Simulation summary

According to r2SCAN+rVV10, Cs$_2$Bi$_2$ZnS$_5$ (Pnma) has an average Bader volume of Cs of 37.6 Å³, an average Bader volume of Bi of 22.2 Å³, an average Bader volume of Zn of 13.3 Å³ and an average Bader volume of S of 31.7 Å³.
At the r2SCAN meta-GGA level, Mg$_3$Pd$_2$In$_2$ (R$\bar{3}$m) shows a bulk resistivity times mean free path along the axis where the product is largest of 35.3 ×10⁻¹⁶ Ω m².
At the r2SCAN meta-GGA level, Ta$_6$CN$_2$ (P$\bar{3}$1m) shows an interband imaginary permittivity ε″ at 3 eV of 18 and an interband imaginary permittivity ε″ at 5 eV of 10.
According to a learned potential (on structures that it relaxed and DFT didn't), ScHf$_2$NbC$_3$N (Pmma) (ion: Cu, by: interstitial, directions: 1) has a copper interstitial migration energy along the most favorable pathway (machine-learning potential) of 1.58 eV.
According to DFT (PBEsol), Zr$_3$Te (Amm2) has a bulk modulus of 97 GPa.
At the r2SCAN meta-GGA level, Th$_2$CuAuAl$_6$ (P4mm) shows a main component V$_{zz}$ of the EFG tensor at Cu of 1.25 ×10²¹ V/m², an asymmetry parameter η of the Cu EFG tensor of 0.00, a size of the Cu NMR quadrupolar coupling C$_Q$ of 6.63 MHz and a position of the highest-frequency peak in the copper NQR spectrum of 3.31 MHz.
At the r2SCAN meta-GGA level, Ni$_6$Ag$_2$SnPb$_{11}$ (Pm) shows a mean interatomic distance between silver and its 2 nearest neighbouring atoms of 2.719 Å.
Experimentally, Mn2B (phase not stated) has a band gap of 0 eV (a metal, no gap). At the r2SCAN meta-GGA level, tetragonal Mn$_2$B (I4/mcm) shows a calculated band gap of 0.0 eV.
According to r2SCAN meta-GGA, the (010) surface plane of ZnGeN$_2$ (P2$_1$/c) (ZnGeN$_2$-terminated, with ZnGeN$_2$ beneath) has a surface relaxation Δz of the outer N atoms (relative to the slab center, outward positive) of -0.02 Å, a surface relaxation Δz of the outer Ge atoms (relative to the slab center, outward positive) of -0.26 Å and a surface relaxation Δz of the outer Zn atoms (relative to the slab center, outward positive) of -0.20 Å.
According to r2SCAN+U, Mg$_{30}$MnFeO$_{32}$ (Pmmm) has a F$_{vib}$(50 K) of 73 meV per atom, a F$_{vib}$(100 K) of 73 meV per atom, a F$_{vib}$(200 K) of 68 meV per atom, a F$_{vib}$(298 K) of 57 meV per atom, a F$_{vib}$(600 K) of -12 meV per atom and a F$_{vib}$(1000 K) of -158 meV per atom.
According to r2SCAN meta-GGA, Mg$_5$Ag$_4$Sn (P4/mmm) has a bulk modulus of 64 GPa.
At the r2SCAN+rVV10 level, RbLuSe$_2$ (R$\bar{3}$m) shows a basal-plane hole effective mass of 0.47 m0 and a hole effective mass along [001] of 3.6 m0.
According to HSE06 hybrid DFT, MgPb$_3$S$_4$ (C2/m) has a calculated band gap of 1.3 eV.
According to DFT (PBEsol), Ba2H2BrI (P4mm) (remark: without LO-TO splitting) has a highest-frequency Γ mode without LO–TO splitting of 832 1/cm.
At the r2SCAN+U+rVV10 level, Pb$_3$TiO$_4$ (P4/ncc) shows a total magnetic moment per atom of 0.0 μB per atom.
According to PET-OMat-S (machine-learned potential), NaLiMoO$_4$ (I$\bar{4}$) has a bulk modulus of 29 GPa.
According to r2SCAN meta-GGA, the (110) surface of BaCuSn2 (Cmcm) has a WF of 2.7 eV.
According to r2SCAN meta-GGA, Ba2CuAl4Si3 (P-4m2) has a real part of the relative permittivity at 633 nm of 1.7 and an ε$_2$ at 633 nm of 20.
According to r2SCAN+rVV10, Rb$_2$HgCl$_4$ (P2$_1$/m) has an E_above_hull of 37 meV per atom, a cohesive energy of 2.77 eV atom⁻¹, a density of 3.81 g/cm³ and a spin-orbit-corrected formation energy per atom of -1.675 eV atom⁻¹.
At the r2SCAN+SOC level, double perovskite Sr$_2$MnTeO$_6$ (P2$_1$/c) shows a magnetic anisotropy energy density of 0.0005 MJ/m³ and a magnetic anisotropy ΔE of 0.0004 meV per magnetic atom.
According to r2SCAN+rVV10 with HSE06 band edges, monoclinic ZnSiO$_3$(110)/trigonal HfS$_2$(0001) has a valence band offset of ZnSiO$_3$ with respect to HfS$_2$ of -2.28 eV and a conduction band offset of ZnSiO$_3$ with respect to HfS$_2$ of 1.43 eV.
At the r2SCAN meta-GGA level, VNi$_4$Pt$_4$ (P1) shows a DOS at E$_F$ with SOC of 0.99 per eV per atom and a cohesion energy calculated with SO coupling of 5.06 eV atom⁻¹.
At the r2SCAN meta-GGA level, Sc$_2$NiCuC (P4/mmm) shows a reflection dip wavelength λ$_{dip}$ of 680 nm and a R$_{min}$ at the reflectivity dip of 44 %.
According to r2SCAN+rVV10 with HSE06 band edges, P63/mmc GaSe(0001) on P-4m2 AlInP2(112) [zincblende (110)] has a valence band offset of GaSe with respect to AlInP$_2$ of 0.30 eV and a conduction band offset of GaSe with respect to AlInP$_2$ of -0.09 eV.
At the HSE06 hybrid DFT level, Mn$_2$As$_3$ (C2/m) shows a calculated band gap of 0.0 eV.
At the r2SCAN meta-GGA level, Mn$_5$Co$_6$Ru (Cmmm) shows a DOS at the Fermi level of 0.69 per eV per atom.
At the HSE06+SOC level, the Si$_{0.28125}$Ge$_{0.71875}$/Si$_{0.90625}$Sn$_{0.09375}$ interface, pseudomorphic on Si$_{0.5}$Ge$_{0.5}$(001) shows a calculated band gap E$_g$ of Si$_{0.28125}$Ge$_{0.71875}$ of 0.870 eV and a calculated band gap E$_g$ of Si$_{0.90625}$Sn$_{0.09375}$ of 0.839 eV.
According to r2SCAN meta-GGA, SrAu$_2$Sn (Pnma) has a plasma energy ħω_p of 3.16 eV, a √⟨v_F²⟩ of 5.53 ×10⁵ m/s, a λ × ρ$_0$ of 28.7 ×10⁻¹⁶ Ω m², a ħω_p,min of 2.65 eV, a highest plasma frequency ω$_p$ in any direction of 3.92 eV and a ρ × λ (best axis) of 20.2 ×10⁻¹⁶ Ω m².
According to r2SCAN meta-GGA, SrPt$_3$In$_3$ (P6$_3$/m) has a size of the In NMR quadrupolar coupling C$_Q$ of 351 MHz and a position of the highest-frequency peak in the indium NQR spectrum of 57.6 MHz.
According to HSE06 hybrid DFT, Cr$_2$(CN$_2$)$_3$ (R$\bar{3}$c) has an electronic dielectric constant of 5.59, a refractive index n of 2.37, a birefringence Δn of 1.058, a normal-incidence reflectivity from ε$_∞$ of 0.165 and an electronic polarizability of 17.6 Å³ per formula unit.
At the rVV10 level, Hf$_2$PdTe$_3$Se$_3$ (R3) (remark: without LO-TO splitting) shows a highest-frequency Γ mode without LO–TO splitting of 198 1/cm.
At the HSE06 hybrid DFT level, ε-FeO(OH) shows a calculated direct band gap of 3.24 eV.